formula, space group, system, functional, remark, result
MnZrTe4, "P2/m, #10", -, HSE06 hybrid DFT, -, calculated band gap 0.0 eV
PrNi2Pt3, "P6/mmm, #191", -, r2SCAN meta-GGA, -, shear modulus G 81 GPa; E-modulus 211 GPa
wurtzite cadmium telluride, "P6_3mc, #186", "Be incorporated on the Cd sublattice, substitution level 1/18", SCAN+rVV10, doubtful: it includes the strain energy of another functional's geometry, ΔE_sub 0.3 eV
BiIn3S4, "Cc, #9", Bi self-interstitial, HSE06 hybrid DFT, further charges may be stable, (3+/2+) thermodynamic transition level above the valence band edge 0.41 eV; (3+/2+) thermodynamic transition level below the conduction band edge 0.79 eV; (2+/1+) thermodynamic transition level above the valence band edge 0.47 eV; (2+/1+) thermodynamic transition level below the conduction band edge 0.73 eV; (1+/0) thermodynamic transition level above the valence band edge 1.19 eV; (1+/0) thermodynamic transition level below the conduction band edge 0.01 eV
C14 TiCr2, -, -, MS2, -, elastic stiffness c33 320 GPa; elastic stiffness c44 49.2 GPa; elastic stiffness c66 89.3 GPa
Ba2Ag2Zn3, C2/m, -, r2SCAN meta-GGA, -, interband ε_2 at 0.5 eV 63; interband ε_2 at 0.75 eV 51; interband ε_2 at 1 eV 34; interband ε_2 at 1.25 eV 23; interband ε_2 at 1.5 eV 18; interband ε_2 at 2 eV 10
Yb2Ti(BO3)2, C2/m, -, r2SCAN+U, -, Néel temperature 14 K; T_MF 22 K; paramagnetic Curie temperature θ_p -16 K; magnon bandwidth 6.5 meV; largest spin-wave velocity 3.2 km/s; lowest magnon velocity 1.7 km/s
InAl2NP2, Imm2, "(100) surface, 5.6 Å film", vdW-DF2, doubtful: it includes the strain energy of another functional's geometry, surface energy per unit area 1.0 J m-2